First-principles data

## MgNi2Pb [Fm-3m, #225]
r2SCAN meta-GGA results
cell volume V: 241.9 Å³
number of atoms in the cell: 16
volume per atom: 15.12 Å³

## beta′-Mg9Si5
r2SCAN meta-GGA results
cell volume V (Z = 2): 542.6 Å³

## fluorite-type platinum dialuminide [Fm-3m, #225]
EAM (force field) results
cell volume V: 202.7 Å³
number of formula units Z: 4

## BaAg6O4 [Pnna]
r2SCAN meta-GGA results
cell volume V: 771.8 Å³
number of atoms in the cell: 44
volume per atom: 17.54 Å³

## LaRu3B2 [P6/mmm, #191]
DFT (PBEsol) results
cell volume V: 79.75 Å³
number of formula units Z: 1

## europium hexaboride [Pm-3m, #221]
r²SCAN+D4 results
cell volume V: 70.98 Å³
number of atoms in the cell: 7
volume per atom: 10.14 Å³

## LaSi2 [P6/mmm]
DFT (PBEsol) results
cell volume V: 62.80 Å³
number of formula units Z: 1

## Sr2HfRuO6 [P4/mmm, #123]
MACE-MPA-0 (machine-learned potential) results
cell volume V (10 atoms): 134.6 Å³
volume per atom: 13.46 Å³

## K2MgBr2Cl2 [I4/mmm, #139]
r2SCAN meta-GGA results
cell volume V (14 atoms): 405.0 Å³

## Mg2Co2Ge [P4/mbm]
DFT (PBEsol) results
cell volume V: 145.1 Å³
number of atoms in the cell: 10
volume per atom: 14.51 Å³

## BiRh2Te3 [Pc]
r2SCAN meta-GGA results
cell volume V: 279.1 Å³
number of atoms in the cell: 12
volume per atom: 23.26 Å³

## InBPAs [P3m1, #156]
PET-OMAD-S (machine-learned potential) results
cell volume V (4 atoms): 76.25 Å³

## TaRh2Zn [Fm-3m, #225]
rMS-RPBEl results
cell volume V (Z = 4): 233.5 Å³

## GaB3N2P2 [Pmm2]
PET-OMAD-S+D3(BJ) (machine-learned potential) results
cell volume V: 101.3 Å³
number of formula units Z: 1
volume per atom: 12.66 Å³

## cesium strontium chloride [P4/mbm, #127]
DFT-LDA results
cell volume V (10 atoms): 323.7 Å³

## MgHg3ZnTe5 [R3m, #160]
DFT (PBEsol) results
cell volume V (hexagonal axes): 988.5 Å³
number of formula units Z: 3

## Mg3PtAl3Sn2 [P-62m, #189]
r2SCAN meta-GGA results
cell volume V: 179.2 Å³
number of atoms in the cell: 9

## CaTa3ON5 [Iba2]
HSE06 hybrid DFT results
cell volume V (Z = 8): 988.0 Å³

## Cu2CdSiS2Se2 [C2, #5]
r2SCAN meta-GGA results
cell volume V (Z = 2): 330.6 Å³

## Ti5Si2As2 [Cmce, #64]
r2SCAN meta-GGA results
cell volume V: 565.9 Å³
number of atoms in the cell: 36
volume per atom: 15.72 Å³

## Na2YSbO4 [P2/m, #10]
MACE-MPA-0 (machine-learned potential) results
cell volume V: 116.3 Å³
number of atoms in the cell: 8

## iron(II) chromate [I-4m2, #119]
r²SCAN+U results
cell volume V (Z = 2): 279.1 Å³

## rocksalt cesium fluoride [Fm-3m, #225]
r2SCAN meta-GGA results
cell volume V: 217.5 Å³
number of formula units Z: 4

## CdZn3Se4 [P3m1]
PET-MAD-S 1.6 (machine-learned potential) results
cell volume V: 193.5 Å³
number of atoms in the cell: 8